Within r²SCAN+SOC, SrCd2Ge2 (space group I4/mmm) is found to have a unit cell volume of 239.0 Å³ and a number of atoms in the cell of 10.
Within DFT (PBEsol), HfZrSn intermetallic (space group P4/nmm) is found to have a unit cell volume of 132.1 Å³ and a number of formula units Z of 2.
Within r2SCAN meta-GGA, LiAgSc2Te4 (space group I-4) is found to have a unit cell volume (Z = 2) of 542.6 Å³.
Within r²SCAN+D3(BJ), trigonal SrGe₂ is found to have a volume of the unit cell of 74.94 Å³ and a number of atoms in the cell of 3.
TiK₂Si₃O₉ (space group R3) was studied in r²SCAN+rVV10, where its cell volume (hexagonal axes, Z = 6) equals 1267 Å³.
Within DFT (PBEsol), Al₄Ga₃In₃P₆Sb₄ (space group Cm) is found to have a unit cell volume of 1003 Å³, a number of formula units Z of 2 and a volume per atom of 25.08 Å³.
Within PET-OMat-S (machine-learned potential), SnAg₂MgSe₃Te (space group Cm) is found to have a unit cell volume of 474.6 Å³ and a number of formula units Z of 2.
cubic BaZrO3 (space group Pm-3m) was studied in rigid-ion Morse (force field), where its unit cell volume equals 73.89 Å³, its number of atoms in the cell equals 5 and its volume per atom equals 14.78 Å³.
ErNbS4 (space group I-4m2) was studied in DFT (PBE), where its unit cell volume equals 299.0 Å³, its number of atoms in the cell equals 12 and its volume per atom equals 24.92 Å³.
Within r2SCAN meta-GGA, Sr₄Ca₅Mg₂ intermetallic (space group P2/m) is found to have a volume of the conventional unit cell (Z = 1) of 489.0 Å³ and a volume per atom of 44.45 Å³.
Within r²SCAN+rVV10, CuSn₂ZnO₄ (copper tin zinc oxide) (space group P4mm) is found to have a volume of the unit cell (Z = 1) of 112.9 Å³ and a volume per atom of 14.11 Å³.
Mg₂TeS (space group Cm) was studied in rVV10, where its volume of the unit cell (8 atoms) equals 222.4 Å³ and its volume per atom equals 27.81 Å³.